First-principles data

Within PBE, Ti₂Sb [I4/mmm] is found to have a cell volume V of 228.2 Å³ and a number of atoms in the cell of 12.
Within PBE, CsCl-type TiRu is found to have a cell volume V (Z = 1) of 29.23 Å³.
Within HSE06, Ni2CuAl3 [Cmmm] is found to have a cell volume V (12 atoms) of 146.3 Å³.
Within r²SCAN, Sr₂₄Sb₇(BO₃)₈P [P3̄m1] is found to have a cell volume V (Z = 1) of 1337 Å³.
Ti₃Pd₄ [I4/mmm] was studied in HSE12s, where its cell volume V equals 215.7 Å³, its number of formula units Z equals 2 and its volume per atom equals 15.41 Å³.
Within PET-OMAD-S+D3(BJ) (machine-learned potential), BiSb₃Se₂S₄ [Cm] is found to have a cell volume V (Z = 2) of 471.3 Å³.
TlMgZnBO₃Br₂ [R3] was studied in SevenNet-l3i5 (machine-learned potential), where its cell volume V (hexagonal axes, Z = 3) equals 649.0 Å³.
TaGe [F4̄3m] was studied in PET-OMat-S (machine-learned potential), where its cell volume V (8 atoms) equals 199.5 Å³ and its volume per atom equals 24.94 Å³.
Within HSE06, β-tin is found to have a cell volume V (4 atoms) of 109.3 Å³.
Li2AuSn [F-43m] was studied in PBE+D3(BJ), where its cell volume V (Z = 4) equals 263.5 Å³.
MgTi2Ni3 [P4/mmm] was studied in r²SCAN, where its cell volume V (6 atoms) equals 83.04 Å³.
Within PET-OMAD-S (machine-learned potential), Bi₂Sb₂SeTe₅ [Cm] is found to have a cell volume V of 634.6 Å³ and a number of formula units Z of 2.
Within HSE06, NiRu [P4/mmm] is found to have a cell volume V of 23.75 Å³ and a number of atoms in the cell of 2.
B33 HfNi was studied in r²SCAN, where its cell volume V (8 atoms) equals 127.8 Å³.
Within r2SCAN+D4, C4H9NO4Se [Pc] is found to have a cell volume V (Z = 2) of 369.8 Å³ and a volume per atom of 9.731 Å³.
ordered Ga₀.₅Al₀.₅As₀.₂₅P₀.₅Sb₀.₂₅ [Cmm2] was studied in GFN1-xTB (tight binding), where its cell volume V (16 atoms) equals 371.0 Å³.
Within PBEsol, farringtonite (tribasic magnesium phosphate) is found to have a cell volume V of 320.3 Å³ and a number of formula units Z of 2.
In₃B₂As₂Sb₃ [Cm] was studied in PBEsol, where its cell volume V equals 491.0 Å³, its number of formula units Z equals 2 and its volume per atom equals 24.55 Å³.
MoSeTe [Pm] was studied in rVV10, where its cell volume V (Z = 2) equals 146.0 Å³ and its volume per atom equals 24.33 Å³.
Cd₂YNbO₆ [Fm3̄m] was studied in LDA, where its cell volume V equals 542.8 Å³ and its number of atoms in the cell equals 40.
CaMnF₆ [Fm3̄m] was studied in r²SCAN, where its cell volume V (32 atoms) equals 532.7 Å³ and its volume per atom equals 16.65 Å³.
mercury indium sulfide thiospinel was studied in r2SCAN+rVV10, where its cell volume V equals 1292 Å³ and its number of formula units Z equals 8.
Within r²SCAN, SrPd₃P [P4/nmm] is found to have a cell volume V of 185.7 Å³ and a number of formula units Z of 2.
Pb2Si2GeC3 [Fmm2] was studied in PBEsol, where its cell volume V (32 atoms) equals 528.4 Å³ and its volume per atom equals 16.51 Å³.
Within r2SCAN+U, CsCoMo2O8 [C2/m] is found to have a cell volume V of 420.2 Å³ and a number of atoms in the cell of 24.
Within r²SCAN, Mn₂IrCo₃Ga₂ [P4̄m2] is found to have a cell volume V of 97.61 Å³ and a number of formula units Z of 1.
Within HSE06, La₂PtPdP₂ [P6̄m2] is found to have a cell volume V (Z = 1) of 125.7 Å³.
In5Bi2 [C2/m] was studied in r2SCAN+rVV10, where its cell volume V (28 atoms) equals 788.5 Å³.
Within r²SCAN, Sr₂Tl [P6̄2m] is found to have a cell volume V of 363.1 Å³ and a number of formula units Z of 3.
Within LDA, Sn₃Zn₅Se₇Te [Pm] is found to have a cell volume V of 413.7 Å³ and a number of formula units Z of 1.
GeZr2O6 [C222] was studied in PBE (remark: doubtful), where its cell volume V equals 407.5 Å³, its number of formula units Z equals 2 and its volume per atom equals 22.64 Å³.
Within SevenNet-l3i5 (machine-learned potential), ordered Sn₀.₅Si₀.₁₂₅Ge₀.₃₇₅ [P3m1] is found to have a cell volume V (8 atoms) of 230.3 Å³.